DFT results

When half-Heusler LiMgBi is calculated with r2SCAN (remark: signs depend on the cell's orientation), the second-harmonic coefficient (d14) is -77.7 pm/V. We ran HSE06 on the Ga_S defect in hexagonal gallium(III) sulfide (on the 6a site, fractional coordinates 0.0, 0.35, 0.87) (remark: further charges may be stable) and found that its transition level above valence band (+3/+2) is 1.03 eV, its transition level below conduction band (+3/+2) is 1.90 eV, its transition level above valence band (+2/+1) is 1.19 eV, its transition level below conduction band (+2/+1) is 1.74 eV, its transition level above valence band (+1/-1) is 1.56 eV and its transition level below conduction band (+1/-1) is 1.37 eV. We ran r2SCAN on Ca2Ni3PdP4 (#115) and found that its field gradient Vzz (Ca) is 0.26 ×10²¹ V/m², its field gradient's asymmetry (Ca) is 0.01, its quadrupole coupling size (Ca) is 0.259 MHz and its highest NQR line (Ca) is 0.055 MHz. When C20H24Cl2N8Ru (#79) is calculated with r²SCAN+rVV10, the distance to the next valence band is 0.00 eV. When TaPdPtCu (#119) is calculated with r2SCAN, the field gradient Vzz (Pd) is -1.92 ×10²¹ V/m², the field gradient's asymmetry (Pd) is 0.00, the quadrupole coupling size (Pd) is 30.6 MHz, the highest NQR line (Pd) is 9.17 MHz and the field gradient Vzz (Cu) is -0.62 ×10²¹ V/m². When amorphous Si–C–N–H (35 at.% Si, 20 at.% C, 30 at.% N and 15 at.% H, ρ = 2.798 g/cm³) is calculated with r²SCAN with HSE06's shift (remark: a learned potential made the glass; this method failed a lab check: refractive index), the refractive index at 633 nm is 2.170. We ran WC on LaSnO (P4/nmm) and found that its density of states within about 0.2 eV of the Fermi level is 0.234 states/eV per atom. We ran r²SCAN + spin-orbit coupling on Fr2NaIrF6 (#225) and found that its valence split off energy is 0.75 eV, its valence spin splitting is 0.00 meV, its valence spin splitting coefficient α is 0.00 eV Å, its conduction spin splitting is 0.00 meV and its conduction spin splitting coefficient α is 0.00 eV Å.